{"compound": "CuRhF5", "space_group": "C2/c", "method": "r2SCAN+U+rVV10", "mean net atomic charge of Cu from Bader analysis [e]": 1.42, "mean net atomic charge of Rh from Bader analysis [e]": 1.67, "mean net atomic charge of F from Bader analysis [e]": -0.62}
{"compound": "delta′-SrSiO3", "method": "DFT-r2SCAN", "conduction-band effective mass [m_e]": 0.45}
{"compound": "Cr1 Mo4 W7", "space_group": "P1", "method": "DFT-r2SCAN", "n(W 5d) per atom summed over filled states": 4.9, "barycentre of the filled part of the W 5d band referenced to the Fermi energy [eV]": -3.10, "n(Mo 4d) per atom summed over filled states": 5.2, "barycentre of the filled part of the Mo 4d band referenced to the Fermi energy [eV]": -3.07, "n(Cr 3d) per atom summed over filled states": 5.0, "barycentre of the filled part of the Cr 3d band referenced to the Fermi energy [eV]": -2.31}
{"compound": "Cu2 Ge1 S2 Te2 Zn1", "space_group": "C2", "method": "HSE06 with spin–orbit coupling", "intrinsic conductivity per unit relaxation time (σ/τ) at T = 600 K [×10¹⁸ per Ω m s]": 0.00058, "intrinsic conductivity per unit relaxation time (σ/τ) at T = 900 K [×10¹⁸ per Ω m s]": 0.024}
{"compound": "Rh8PdPt2", "space_group": "C2/m", "method": "DFT-r2SCAN", "N(E_F) [per eV per atom]": 1.46}
{"compound": "Mg3AgIn2", "space_group": "P4/mmm", "method": "DFT-r2SCAN", "modulus of elasticity in shear [GPa]": 9.9, "Young's modulus (Y) [GPa]": 28.1, "Poisson ratio (ν)": 0.41, "crystal density [g/cm3]": 5.37, "bulk modulus of elasticity [GPa]": 52.2, "elastic anisotropy (universal index)": 7.4}
{"compound": "Co1 Ir1 Sc2", "space_group": "Fm-3m", "method": "DFT-PBEsol", "a-axis lattice constant [angstrom]": 6.283, "crystal density [g/cm3]": 9.135, "average nearest-neighbour interatomic distance [angstrom]": 2.720, "average distance between Co and its 8 nearest neighbours [angstrom]": 2.720}
{"compound": "RbAuTe", "space_group": "Pmma", "method": "r2SCAN+rVV10", "theoretical smallest direct gap including spin–orbit coupling (SOC) [eV]": 1.03}
{"compound": "Al1 Cu2 F6", "space_group": "Pnnm", "method": "r2SCAN+U", "E_form [eV/atom]": -2.57}
{"compound": "Al2 As3 In3 P2", "space_group": "R3m", "method": "DFT-PBEsol", "reciprocal of the direction-averaged inverse hole effective mass [m_e]": 0.126}
{"compound": "Cs4 Cu1 O2 Rb1 Se1", "space_group": "P4/mmm", "method": "SevenNet-l3i5 (machine-learned potential)", "volume [Å³ per atom]": 36.5}
{"compound": "Nb1 Ta4 Zr1", "space_group": "P-3m1", "method": "DFT-r2SCAN", "N(E_F) [per eV per atom]": 1.41}